Computed values

According to r²SCAN, Sn$_{2}$Ag$_{2}$Ba (P4/nmm, #129) has a field gradient Vzz (Ba) of 2.86 ×10²¹ V/m², a field gradient's asymmetry (Ba) of 0.00, a quadrupole coupling size (Ba) of 16.3 MHz and a highest NQR line (Ba) of 8.16 MHz. At the r²SCAN level, Zn$_{5}$Pt$_{2}$Rh (I4/mmm, #139) shows a field gradient Vzz (Rh) of -2.53 ×10²¹ V/m² and a field gradient's asymmetry (Rh) of 0.00. According to r²SCAN, Ti2Pt2Cu2ZnAl (P-4m2) has a field gradient Vzz (Cu) of 0.68 ×10²¹ V/m², a field gradient's asymmetry (Cu) of 0.76, a quadrupole coupling size (Cu) of 3.64 MHz, a highest NQR line (Cu) of 1.99 MHz, a field gradient Vzz (Zn) of -0.03 ×10²¹ V/m² and a field gradient Vzz (Al) of -0.03 ×10²¹ V/m². According to r²SCAN, Be$_{2}$K$_{2}$Rb$_{4}$O$_{5}$ (C2/m, #12) has a field gradient Vzz (K) of 1.78 ×10²¹ V/m², a field gradient's asymmetry (K) of 0.67, a quadrupole coupling size (K) of 2.59 MHz, a highest NQR line (K) of 1.39 MHz, a field gradient Vzz (Be) of 1.20 ×10²¹ V/m² and a field gradient's asymmetry (Be) of 0.22. According to r²SCAN, CrRb$_{6}$F$_{12}$ (P$\bar{1}$, #2) has a field gradient Vzz (Cr) of -11.5 ×10²¹ V/m², a field gradient's asymmetry (Cr) of 0.10, a quadrupole coupling size (Cr) of 41.8 MHz and a highest NQR line (Cr) of 20.9 MHz. According to r²SCAN, GdFe2Si2 (I4/mmm) has a field gradient Vzz (Si) of 1.89 ×10²¹ V/m² and a field gradient's asymmetry (Si) of 0.00. At the r²SCAN level, SrGeO2S (Cmcm) shows a field gradient Vzz (Sr) of 2.57 ×10²¹ V/m², a field gradient's asymmetry (Sr) of 0.26, a quadrupole coupling size (Sr) of 19.0 MHz, a highest NQR line (Sr) of 3.15 MHz, a field gradient Vzz (Ge) of 2.74 ×10²¹ V/m² and a field gradient's asymmetry (Ge) of 0.45. At the r²SCAN+rVV10 level, C$_{13}$H$_{18}$BF$_{4}$NO$_{2}$ (P2$_{1}$, #4) shows a field gradient Vzz (B) of -0.28 ×10²¹ V/m², a field gradient's asymmetry (B) of 0.41, a quadrupole coupling size (B) of 0.279 MHz, a highest NQR line (B) of 0.143 MHz, a field gradient Vzz (N) of 1.47 ×10²¹ V/m² and a field gradient's asymmetry (N) of 0.60.